PBEsol, at 300 K with vibrations predicts that BaHfN2 (P4/nmm) has a mean atomic volume at room temperature from the PBEsol functional with lattice vibrations of 17.67 Å³ per atom. DFT (LDA) gives the point defect V_{N}[0] (next to 2 Sc and 4 Ti) in ScTiN2 (Pmmn) (relative to the pure elements, supercell of 32 atoms) (remark: doubtful: it includes the strain energy of another functional's geometry) an E_form of 3.97 eV. r2SCAN+rVV10 predicts that AgInGeS4 (I-4) has a calculated bandgap energy of 2.03 eV. PET-OMAD-S (machine-learned potential) gives ordered Hf1.5Zr0.5N (Amm2) a wavenumber of the lowest-lying optical phonon at the Brillouin zone centre (negative if imaginary) of 30.63 cm-1. PET-OMAD-S (machine-learned potential) gives La4BiSb3 (Pm-3m) an enthalpy of formation of -1.02 eV atom⁻¹. DFT-r2SCAN gives CrB2O4 (P21/c) a calculated Eg^dir of 2.35 eV. r2SCAN+U gives CrO (chromous oxide) (Pm-3m) (remark: the magnetic order is undecided) a maximum atomic magnetic moment μ_max of 2.60 μ_B, a μ_0M_s of 0.00 T and a Fermi-level spin polarization magnitude of 0.0 %. DFT-r2SCAN predicts that HfTiSn (P63/mmc) has a magnetic moment of 0.00 Bohr magnetons per atom. Measurements on BaFe2O4 (hexagonal, P63/mmc) find a density of 4.78 g/cm³ (298 K, X-ray). r2SCAN+U predicts that BaFe2O4 (barium monoferrite) (Ama2) has a mass density of 4.56 g/cm3 and an energy above the convex hull of competing phases of 18 meV atom⁻¹. DFT-HSE06 gives LuAl3O6 (R3) a calculated bandgap energy of 6.97 eV. r2SCAN+rVV10 predicts that the BaBeSi(10-12) surface (P63/mmc) has a surface energy γ of 0.82 J/m2. DFT-r2SCAN gives Fr5Cu4O9 (Immm) a mass density of 5.88 g/cm3 and an energy above the convex hull of competing phases of 45 meV atom⁻¹.